First-principles data

crystal & functional & remark & frozen-ion inverse interfacial capacitance [m²/F] & additional equivalent oxide thickness (EOT) with clamped ions [Å] \\
\hline
Pnma LaYO3(100)/Fm-3m Ag(110) interface & r2SCAN+rVV10 & an idealized interface; this method failed its lab check & 1.4 & 0.5 \\